* CsSbAsS₄ (P1̄): r2SCAN+rVV10 total magnetic moment per atom 0.00 μ_B/atom
* Ti₇Al₃B₂₀ (P6/mmm): r2SCAN total magnetic moment per atom 0.00 μ_B/atom
* TlCuAlF6 (C2): r2SCAN+U total magnetic moment per atom 0.11 μ_B/atom
* CaGdLuO₄ (Pnma): r2SCAN total magnetic moment per atom 0.00 μ_B/atom
* HgTi₂O₅ (P1̄): r2SCANh total magnetic moment per atom 0.00 μ_B/atom
* 1T-vanadium(IV) telluride, +6.75% shear strain between [1-100] and [11-20]: r2SCAN+D3(BJ) total magnetic moment per atom 0.43 μ_B/atom
* CoAs₂O₄ (P4₂/m): r2SCAN+U total magnetic moment per atom 0.00 μ_B/atom
* K₃Ra₂AmO₆ (C2/m): r2SCAN total magnetic moment per atom 0.33 μ_B/atom
* GdHS (P6₃/mmc): r2SCAN total magnetic moment per atom 0.00 μ_B/atom
* Sr₃PtSn₃ (C2/m): r2SCAN total magnetic moment per atom 0.00 μ_B/atom
* Na₄UO₅ (I4/m): r2SCAN+rVV10 total magnetic moment per atom 0.00 μ_B/atom
* KPdHfF₇ (Pnna): r2SCAN total magnetic moment per atom 0.00 μ_B/atom
* SrAg₄Sb₂ (R3̄m): r2SCAN+rVV10 total magnetic moment per atom 0.00 μ_B/atom
* TlBa₆Sr₆(O₂)₁₃ (P1̄): r2SCAN total magnetic moment per atom 0.00 μ_B/atom
* Lu₃MnFeSb₃O₁₄ (R3̄m), on the lattice of La3MnFeSb3O14: r2SCAN total magnetic moment per atom 0.41 μ_B/atom
* LiCaCuSi (Pmmn): r2SCAN total magnetic moment per atom 0.00 μ_B/atom